DFT results

Crystal; Space group; Functional; Remark; Formation energy per atom [eV atom⁻¹]; experimental value
Rb2SeCl4IBr; I4mm; PBEsol; -; -1.13; -
Hg4Zn6SeSTe8; Cm; r²SCAN; -; -0.42; -
MgNb3Ru4; Im-3m; r²SCAN; -; -0.33; -
ZnCuSi2O6; R3; r²SCAN; -; -2.17; -
HfCoGe; P4/nmm; AM05; doubtful: it includes the strain energy of another functional's geometry; -0.71; -
Pd2AlPb; P2_1/c; PET-MAD-S 1.6 (machine-learned potential); -; -0.51; -
Y2Sc3Rh2; C2/c; r²SCAN; -; -0.61; -
KAlTe2; C2/c; PBEsol+D3; doubtful: it includes the strain energy of another functional's geometry; -0.73; -
rock-salt tantalum carbide; Fm-3m; MACE-MPA-0 (machine-learned potential); -; -0.64; formation enthalpy = -146.5 kJ/mol (298 K)
Zr2TaIr; P4_2/mmc; PBEsol; -; -0.44; -
CoNiPd4; Cmmm; r²SCAN; -; -0.02; -
Ag2In5; C2/m; AM05; -; 0.02; -
KSnBi; P6_3mc; r2SCAN+rVV10; -; -0.35; -
Ag2Sb3Te3Se2; I4/mmm; r2SCAN+rVV10; -; -0.08; -
Lu2MgSe4; Fd-3m; r2SCAN+rVV10; -; -1.92; -
ZnTi3N2; P6_3/mmc; r²SCAN; -; -1.40; -